{"formula": "SnMnBaF6", "sg": "P3, no. 143", "xc": "r²SCAN+U", "magnetic moment [μB per formula unit]": 0.00}
{"formula": "K2Pd3As", "sg": "R-3m", "xc": "r²SCAN", "magnetic moment [μB per formula unit]": 0.00}